With MS-B86bl, we obtain for WTlF6 (space group R-3) a unit cell volume (hexagonal axes) of 658.7 Å³ and a number of formula units Z of 3.
With mBEEF, we obtain for Zn2Si2As3P (space group C2) a unit cell volume (16 atoms) of 334.0 Å³.